First-principles data

We ran DFT (r2SCAN) on a-Ba0.6Zr0.4O1.4 deposited on GaN (remark: a learned potential made the glass) and found that its insulator density is 5.021 g/cm³ and its insulator's optical permittivity is 3.519.